| formula | space group | system | theory | largest Cl–ligand distance in the first coordination shell [Å] | ε⊥ (normal to the (001) plane) [%] |
|---|---|---|---|---|---|
| C12H16Cl2AuN4O2 | P-1 | under biaxial strain of -1.6% in the (001) plane | r2SCAN+D3(BJ) | 2.661 | 1.211 |